Computed values

Crystal	Space group	Case	Theory	Remark	Result	experimental value
orthorhombic TaNi	Pnma, orthorhombic	-	hybrid DFT (HSE06)	-	electronic DOS in a window of about ±0.2 eV centered on the Fermi energy 0.407 states/eV per atom	-
PbWS2Se2	C2/m	-	r²SCAN+rVV10	-	electronic DOS in a window of about ±0.2 eV centered on the Fermi energy 0.385 states/eV per atom	-
tetragonal Si₅C₃Ge₂	I4̄m2, tetragonal	-0.8% biaxial strain in the (001) plane	hybrid DFT (HSE06)	-	electronic DOS in a window of about ±0.2 eV centered on the Fermi energy 0.141 states/eV per atom; average in-plane stress (tensile positive) -1.583 GPa	-
TiNb2Ga	P42/mmc	-	DFT (r2SCAN)	-	electronic DOS in a window of about ±0.2 eV centered on the Fermi energy 1.254 states/eV per atom	-
Mo2W3C5	Amm2	-	hybrid DFT (HSE06)	-	electronic DOS in a window of about ±0.2 eV centered on the Fermi energy 0.120 states/eV per atom	-
Cu3AsSe3S	R3m	-	hybrid DFT (HSE06)	-	electronic DOS in a window of about ±0.2 eV centered on the Fermi energy 0.136 states/eV per atom	-
tetragonal InNiSn	P4/nmm, tetragonal	-	SCAN	-	electronic DOS in a window of about ±0.2 eV centered on the Fermi energy 0.349 states/eV per atom	-
rhombohedral La₃FeBi	R3m, rhombohedral	+1% biaxial strain in the (0001) plane	DFT-PBEsol	-	electronic DOS in a window of about ±0.2 eV centered on the Fermi energy 0.872 states/eV per atom; strain-induced change in total energy 2.014 meV atom⁻¹; average in-plane stress (tensile positive) 1.113 GPa	-
orthorhombic Pd₃Cu₅	Cmmm, orthorhombic	-	HSEsol	doubtful	electronic DOS in a window of about ±0.2 eV centered on the Fermi energy 0.247 states/eV per atom	-
L12 CrPt₃	-	+3% biaxial strain in the (110) plane	WC	-	electronic DOS in a window of about ±0.2 eV centered on the Fermi energy 1.256 states/eV per atom; average electron speed at the Fermi level 3.061 10⁵ m/s; near-E_F spin polarization 57.01 %; maximum site-projected spin moment 2.728 Bohr magnetons	unstrained CrPt3 (Pm-3m): ordered moment = 2.22 μB (for Cr, 300 K, ordered alloy)
trigonal MgPd₃Cu₂	P3̄m1, trigonal	+4.5% biaxial strain in the (10-10) plane	DFT (LDA)	doubtful: the k-mesh, or the interpolation on it, may be too coarse	electronic DOS in a window of about ±0.2 eV centered on the Fermi energy 0.231 states/eV per atom	-
Fe2Al3	I4/mmm	(001) surface, 14.2 Å film	DFT (r2SCAN)	-	electronic DOS in a window of about ±0.2 eV centered on the Fermi energy 0.661 states/eV per atom; maximum site-projected spin moment 0.019 Bohr magnetons	-
rhombohedral Co₂NiAl₄(112̄0) surface	R3m, rhombohedral	4.1 Å film	AM05	-	electronic DOS in a window of about ±0.2 eV centered on the Fermi energy 1.133 states/eV per atom; maximum site-projected spin moment 1.370 Bohr magnetons	-
hexagonal HfSe	P6̄m2, hexagonal	-	BEEF-vdW	-	electronic DOS in a window of about ±0.2 eV centered on the Fermi energy 0.091 states/eV per atom	-
C15 TiCo₂	Fd3̄m, cubic	-	PBEsol+SOC	-	electronic DOS in a window of about ±0.2 eV centered on the Fermi energy 1.405 states/eV per atom	-
cubic IrPdCuGa	F4̄3m, cubic	-	WC	-	electronic DOS in a window of about ±0.2 eV centered on the Fermi energy 0.361 states/eV per atom; average electron speed at the Fermi level 5.561 10⁵ m/s	-
orthorhombic uranium monosilicide(010) surface	Pnma, orthorhombic	5.2 Å film	BEEF-vdW	-	electronic DOS in a window of about ±0.2 eV centered on the Fermi energy 1.714 states/eV per atom; near-E_F spin polarization 45.64 %; maximum site-projected spin moment 1.921 Bohr magnetons	-
tetragonal MoRu₄Al₃(100) surface	I4/mmm, tetragonal	8.5 Å film	HISS	-	electronic DOS in a window of about ±0.2 eV centered on the Fermi energy 0.363 states/eV per atom	-
orthorhombic Ge₅Si₂C	Cmm2, orthorhombic	at 4 GPa	DFT (r2SCAN)	-	electronic DOS in a window of about ±0.2 eV centered on the Fermi energy 0.046 states/eV per atom	-
tetragonal CaIr₂Zn₄	I4/mmm, tetragonal	-	DFT-PBEsol	-	electronic DOS in a window of about ±0.2 eV centered on the Fermi energy 0.526 states/eV per atom; modulus of rigidity (Hill average) 54.10 GPa; aggregate Young's modulus Y (VRH) 144.3 GPa; elastic constant C11 196.4 GPa; elastic constant C12 137.5 GPa; elastic constant C13 92.21 GPa	-
SnCd3Se4	I4/mmm	-3% biaxial strain in the (001) plane	hybrid DFT (HSE06)	-	electronic DOS in a window of about ±0.2 eV centered on the Fermi energy 0.114 states/eV per atom	-
trigonal TiPt₂Se₆	P3̄m1, trigonal	at 2 GPa	LDA (VWN)	-	electronic DOS in a window of about ±0.2 eV centered on the Fermi energy 0.274 states/eV per atom	-
tetragonal PtCuAl₂	I4̄m2, tetragonal	-	vdW-DF	-	electronic DOS in a window of about ±0.2 eV centered on the Fermi energy 0.274 states/eV per atom; average electron speed at the Fermi level 7.476 10⁵ m/s	-
rhombohedral Ge₂C₃	R3m, rhombohedral	at 2 GPa	GFN1-xTB (tight binding)	-	electronic DOS in a window of about ±0.2 eV centered on the Fermi energy 0.172 states/eV per atom	-